DFT results

Within DFT-r2SCAN, CsPO2N2H4 in P43212 (remark: signs depend on the cell's orientation) is found to have a piezoelectric stress coefficient (e14) of -0.03 C/m².